Computed values

PdCo2Rb2S4 in C2/m, monoclinic / r2SCAN / average volume per atom 23.3 A^3/atom
Sb2SeTe2 in P-1, triclinic, 2D form, 1-layer slab / PET-OMAD-S+D3(BJ) (machine-learned potential) / cleavage energy Ecl 0.75 J m-2